First-principles data

[DFT (PBEsol)] Sr2NbTiO6 (No. 87): cell volume = 246.6 Å³, number of formula units Z = 2
[PET-OMat-S (machine-learned potential)] MnPtCu2 (No. 123): cell volume (4 atoms) = 53.88 Å³
[DFT (r2SCAN)] rock-salt PbTe (Fm-3m): cell volume = 279.4 Å³, number of formula units Z = 4, volume per atom = 34.93 Å³
[DFT (r2SCAN)] Ru3Nb4O14 (No. 136): cell volume = 474.6 Å³, number of formula units Z = 2, volume per atom = 11.30 Å³
[r2SCAN+rVV10] In4SnBi2Te (No. 111): cell volume (8 atoms) = 295.2 Å³
[DFT (r2SCAN)] Ca6Ni16Ge7 (Fm-3m): cell volume = 1680 Å³, number of formula units Z = 4, volume per atom = 14.48 Å³
[DFT (PBEsol)] MnP-type PdSi: cell volume (8 atoms) = 116.7 Å³, volume per atom = 14.59 Å³
[DFT (r2SCAN)] SrPdPtO6 (P312): cell volume = 126.0 Å³, number of atoms in the cell = 9